Calculated properties

formula & space group & theory & result \\
\hline
Ga$_3$Ru$_4$Mn & I4/mmm & r2SCAN & G-modulus 115 GPa; Young's modulus E 296 GPa; Poisson ratio 0.28; density 10.4 g/cc; K 225 GPa; universal anisotropy index A^U 0.38 \\
WSnCaO$_6$ & P$\bar{3}$1c & r2SCAN & G-modulus 50.0 GPa; Young's modulus E 130 GPa; Poisson ratio 0.30; density 6.07 g/cc; K 92.7 GPa; universal anisotropy index A^U 0.94 \\
RhScSb$_2$ & P$\bar{3}$m1 & r2SCAN & G-modulus 48.7 GPa; Young's modulus E 126 GPa; Poisson ratio 0.30; density 7.32 g/cc; K 104 GPa; universal anisotropy index A^U 0.52 \\
SnCa$_2$SrS$_4$ & P2/m & r2SCAN+rVV10 & G-modulus 36.3 GPa; Young's modulus E 90.6 GPa; Poisson ratio 0.25; density 3.52 g/cc; K 60.3 GPa; universal anisotropy index A^U 0.80 \\
CaCrRuP2 & I-4m2 & r2SCAN & G-modulus 77.3 GPa; Young's modulus E 183 GPa; Poisson ratio 0.19; density 5.30 g/cc; K 92.0 GPa; universal anisotropy index A^U 0.45 \\
beta-NiZn & Pm-3m & r2SCAN & G-modulus 52.2 GPa; Young's modulus E 142 GPa; Poisson ratio 0.36; density 8.90 g/cc; K 171 GPa; universal anisotropy index A^U 10 \\
MgSc$_3$O & Cmmm & r2SCAN & G-modulus 56.5 GPa; Young's modulus E 139 GPa; Poisson ratio 0.23; density 3.19 g/cc; K 84.0 GPa; universal anisotropy index A^U 0.61 \\
GaCd$_2$Ag$_2$AsTe$_6$ & Cm & r2SCAN & G-modulus 12 GPa; Young's modulus E 31 GPa \\